[PBEsol] Fe4CaSrAs4 (space group Cmmm, orthorhombic): cell volume (20 atoms) = 329.3 Å³
[PET-MAD-S 1.6+D3(BJ) (machine-learned potential)] YGaAl2N4 (space group Pmm2): cell volume (Z = 1) = 82.04 Å³
[r2SCAN] alpha-V2O5 (space group Pmmn): cell volume (Z = 2) = 178.4 Å³
[PBEsol] D03 Mn3Si (remark: doubtful): cell volume (Z = 4) = 172.5 Å³, volume per atom = 10.78 Å³
[r2SCAN] Ca3RuInP4 (space group Pmn21): cell volume = 408.4 Å³, number of formula units Z = 2
[PET-OMAD-S (machine-learned potential)] Al2S3 (space group I41md): cell volume (Z = 4) = 472.3 Å³
[HSE06] Ag3NSeO3 (space group R3c): cell volume (hexagonal axes) = 754.1 Å³, number of atoms in the cell = 48
[r2SCAN] Na2GeO3 (space group Cmc2_1, orthorhombic): cell volume (Z = 4) = 328.6 Å³, volume per atom = 13.69 Å³
[r2SCAN+D3(BJ)-ATM] Hf2ScCaN4 (space group Imma, orthorhombic): cell volume (Z = 4) = 385.9 Å³, volume per atom = 12.06 Å³
[PBE] Sc3YO6 (space group P6_3/m, hexagonal): cell volume = 261.8 Å³, number of formula units Z = 2, volume per atom = 13.09 Å³
[LDA] MnTa19Nb4S16 (space group Pm): cell volume (40 atoms) = 689.6 Å³
[r2SCAN+rVV10] TlS (space group Immm, orthorhombic): cell volume = 242.4 Å³, number of atoms in the cell = 8
[r2SCAN] Ta2CSb2 (space group P-3m1, trigonal): cell volume = 98.30 Å³, number of atoms in the cell = 5
[EAM (force field)] Pd5Mo (space group P-62m, hexagonal): cell volume (6 atoms) = 92.12 Å³
[HSE06] NaSbO2 (space group C2/c, monoclinic): cell volume = 262.6 Å³, number of atoms in the cell = 16, volume per atom = 16.41 Å³
[PBEsol] fcc Ca (space group Fm-3m, cubic): cell volume (4 atoms) = 162.3 Å³